First-principles data

At the r2SCAN+U level, monoclinic CrBiO3 shows a ⟨q_Bader⟩(Bi) of 1.94 e, a ⟨q_Bader⟩(Cr) of 1.88 e and a ⟨q_Bader⟩(O) of -1.27 e.
According to r2SCAN, L12 ZnPt3 [Pm-3m] has a ⟨q_Bader⟩(Pt) of -0.27 e and a ⟨q_Bader⟩(Zn) of 0.82 e.
At the r2SCAN level, Al3GaIr4 [P4/mmm] shows a ⟨q_Bader⟩(Ir) of -1.94 e, a ⟨q_Bader⟩(Ga) of 0.90 e and a ⟨q_Bader⟩(Al) of 2.29 e.
At the r2SCAN level, Fe8Ta3Zr [R3m] shows a ⟨q_Bader⟩(Zr) of 1.45 e, a ⟨q_Bader⟩(Ta) of 0.76 e and a ⟨q_Bader⟩(Fe) of -0.47 e.
According to r2SCAN, GaCo2Sr2C [Immm] has a ⟨q_Bader⟩(Sr) of 1.35 e, a ⟨q_Bader⟩(Co) of -0.38 e, a ⟨q_Bader⟩(Ga) of -0.52 e and a ⟨q_Bader⟩(C) of -1.41 e.
According to r2SCAN, Cu6GaGe [P-6m2] has a ⟨q_Bader⟩(Cu) of -0.02 e, a ⟨q_Bader⟩(Ga) of 0.20 e and a ⟨q_Bader⟩(Ge) of -0.09 e.
According to r2SCAN+rVV10, C15H18N2O4S [P-1] has a ⟨q_Bader⟩(C) of 0.39 e, a ⟨q_Bader⟩(H) of 0.07 e, a ⟨q_Bader⟩(O) of -1.19 e, a ⟨q_Bader⟩(N) of -1.32 e and a ⟨q_Bader⟩(S) of 0.33 e.
At the r2SCAN level, Ru5NiTa2B2 [P4/mbm] shows a ⟨q_Bader⟩(Ta) of 1.49 e, a ⟨q_Bader⟩(Ni) of 0.00 e, a ⟨q_Bader⟩(Ru) of -0.47 e and a ⟨q_Bader⟩(B) of -0.31 e.